Simulation summary

DFT (r2SCAN) gives tetragonal Ca5Pd2Au [I4/mcm] an electron population outside the atomic regions per formula unit of 0.09. DFT (r2SCAN) predicts that orthorhombic Y3Mg11 [Immm] has an electron population outside the atomic regions per formula unit of 0.74.